anti-Ruddlesden-Popper OSb2Sr4 by r²SCAN+rVV10 -> conduction-band effective mass parallel to the ab plane 0.19 m_e, electron effective mass along c 0.89 m_e
Mg5O6Zn [No. 164], 20 GPa by rigid-ion Morse (force field) -> atomic volume 8.6 Å^3/atom
MnS2Se2TiV (010) [No. 8], terminated by MnS2Se2TiV over MnS2Se2TiV, from the bulk band edges by HSE06 -> surface ionization energy 5.82 eV
HfZr2As3 [Immm] by r²SCAN -> electric field gradient Vzz at Hf 3.38 ×10²¹ V/m², EFG asymmetry (Hf) 0.03, unsigned quadrupole coupling constant (QCC) of Hf 276 MHz, highest nuclear quadrupole resonance frequency of hafnium 59.0 MHz, electric field gradient Vzz at Zr -0.70 ×10²¹ V/m², EFG asymmetry (Zr) 0.03
La3Pt4P2 [C2/m] by r²SCAN -> dNN(Pt–P) 2.38 Å, dNN(La–Pt) 3.13 Å
F6HfSn [No. 13] by r²SCAN+rVV10 -> exfoliation energy per unit area 23.3 meV/Å^2, exfoliation energy E_exf 60 meV/atom, exfoliation energy of the unrelaxed monolayer 38.9 meV/Å^2
AlGaS2Se (010) [No. 8], 7.5 Å thick by PBEsol -> surface energy per unit area 0.38 J m⁻²
Br6K2ScTl [No. 146] by PBEsol -> enthalpy of formation -1.69 eV/atom
Sr3CaHf4Sb8 [R-3m] by r²SCAN -> atomic volume 29.6 Å^3/atom
Pd2Y7Zn [No. 127] by r²SCAN -> crystal density 5.56 g cm⁻³
InAlP2 [P-4m2], P vacancy by r²SCAN with HSE06 band edges -> ZPL (h⁺ capture at q = 0) 1.47 eV, E_rel (h⁺ capture at q = 0) 0.31 eV, mean energy of the phonons coupled to hole capture by a centre of charge 0 26 meV, lower limit on the Huang–Rhys factor for hole capture by a center of charge 0 12.0, classical hole capture barrier (q = 0) 1.07 eV, PL peak position for radiative hole capture by the 0 charge state 1.16 eV
CaGeO3 perovskite [No. 62] by DD-r²SCANH with spin-orbit coupling -> energy by which the lowest direct gap exceeds the band gap with the DD-r2SCANH functional 0.07 eV
Tc2TiW [No. 225] by r²SCAN -> spectral width of the hyperbolic region 0.00 eV, metric chroma (C*) 3, CIE L* 81.3, a* 3, CIE b* 1, lowest principal plasma energy 4.21 eV
SSeZn2 [No. 122] by HSE06 -> computed Eg 2.76 eV
BrI2KSn [No. 11] by optB88-vdW -> lowest Γ-point phonon frequency excluding acoustic modes (imaginary reported as negative) 26.09 1/cm
BrCl3Se [No. 9] by r²SCAN+rVV10 -> average QTAIM charge of Se 1.18 e, average QTAIM charge of Br -0.12 e, average QTAIM charge of Cl -0.35 e
diamond cubic Si, complex of substitutional C and substitutional Ga by HSE06 -> association energy (positive if bound) for Fermi energy at the valence band edge 0.36 eV, association energy (positive if bound) for Fermi energy at mid-gap 0.36 eV, association energy (positive if bound) for Fermi energy at the conduction band edge 0.36 eV, association energy (positive if bound) for neutral pair from neutral constituents 0.36 eV
Al2O6Sr3 [No. 139], for T = 300 K by r²SCAN -> force from third-order IFCs as % of that from second-order IFCs at classical thermal displacements 13, percentage contribution of four-phonon processes to the scattering of heat-carrying phonons 4, off-diagonal contribution to lattice thermal conductivity in percent 5
C7H5ClN4O [No. 14] by r²SCAN+rVV10 shifted to the HSE06 gap -> index of refraction for b-polarized light (589 nm) 1.70, refractive index n at 26° from [100] (λ = 589 nm) 1.79, principal refractive index at 589 nm (axis inclined 36° to c) 2.03
AsH6NO4 [No. 122] by r²SCAN -> average Bader volume of N 14.5 Å³, average Bader volume of H 2.3 Å³, average Bader volume of As 8.2 Å³, average Bader volume of O 17.8 Å³
AuLaO2 [No. 71] by r²SCAN -> bulk modulus K 85 GPa
1T-Se2Ta [No. 164], uniaxial strain ∥ [11-20]: +1.6%, transverse dimensions constant by HSE06+D3(BJ) -> computed Eg 0.00 eV [measured: unstrained Se2Ta (phase not stated): band gap 0 eV (a metal, no gap)]
CdHg3S4 [No. 31], Cd vacancy, Δμ at the growth limit of lowest defect ΔHf by r²SCAN+rVV10 with HSE06 band edges -> defect formation energy with EF halfway between the VBM and CBM 1.32 eV
Ga7GeNi2Y2 [No. 107] by r²SCAN -> enthalpy of formation -0.55 eV/atom
Ca3PbPo4 [Pmmm] by r²SCAN with spin–orbit coupling -> energy separation of the spin-split valence bands 0.00 meV, VB spin-splitting coefficient α 0.00 eV Å, conduction-band spin splitting Δc 0.00 meV, conduction-band spin-splitting constant α 0.00 eV Å
Au3NbSe4 [No. 215] by r²SCAN+rVV10 -> conduction-band effective mass 0.24 m_e
Cr3CuO8 [No. 12] by r²SCAN+U -> Curie-Weiss temperature θCW 43 K
Al10Ba3GeO20 [No. 12] by r²SCAN -> wavenumber of the highest-lying longitudinal polar phonon 990 1/cm
CoCu2F6 [No. 12] by r²SCAN+U -> conduction-band effective mass 17.00 m_e
Al6Pd2Zn [No. 12] by r²SCAN -> DOS at the Fermi level 0.26 per eV per atom
inverse Heusler CoFe2Ti by r²SCAN -> interband imaginary permittivity ε″ at 0.5 eV 40, interband imaginary permittivity ε″ at 0.75 eV 25, interband imaginary permittivity ε″ at 1 eV 35, interband imaginary permittivity ε″ at 1.25 eV 33, interband imaginary permittivity ε″ at 1.5 eV 24, interband imaginary permittivity ε″ at 2 eV 26
C14H10O4 [No. 13] by r²SCAN+rVV10 shifted to the HSE06 gap -> refractive index extrapolated to infinite wavelength 1.84, ε∞ 3.37, real part of the complex refractive index at 589 nm 1.90, birefringence in the long-wavelength limit 0.418, birefringence Δn at 589 nm 0.480, Abbe number 17